Calculations on Na2BaFeV2O8 [C2/m] with r2SCAN+U shifted to the HSE06 gap yield a long-wavelength refractive index of 2.02, an ion-clamped dielectric constant of 4.08, a refractive index at a wavelength of 589 nm of 2.13, a Δn(λ → ∞) of 0.042, a birefringence Δn at 589 nm of 0.074 and an energy at which direct absorption first reaches 1 per micrometre of 2.59 eV.
With r2SCAN shifted to the HSE06 gap with spin–orbit coupling, we obtain for RbHgTlTe [F-43m] a long-wavelength refractive index of 3.33, an ion-clamped dielectric constant of 11.1, a refractive index at a wavelength of 589 nm of 4.12, an energy at which direct absorption first reaches 1 per micrometre of 1.20 eV, a calculated offset of the absorption onset above the band gap of 0.00 eV and an energy at which direct absorption first reaches 10 per micrometre of 1.66 eV.
With r2SCAN+rVV10 shifted to the HSE06 gap, we obtain for Tl2CdNpCl8 [P2/m] a long-wavelength refractive index of 1.89, an ion-clamped dielectric constant of 3.56, a refractive index at a wavelength of 589 nm of 1.95, a Δn(λ → ∞) of 0.118, a birefringence Δn at 589 nm of 0.148 and an energy at which direct absorption first reaches 1 per micrometre of 2.78 eV.
With r2SCAN shifted to the HSE06 gap, we obtain for Ca2CeS4 [Pbam] a long-wavelength refractive index of 2.40, an ion-clamped dielectric constant of 5.76, a refractive index at a wavelength of 589 nm of 2.65, a Δn(λ → ∞) of 0.063, a birefringence Δn at 589 nm of 0.109 and an energy at which direct absorption first reaches 1 per micrometre of 2.47 eV.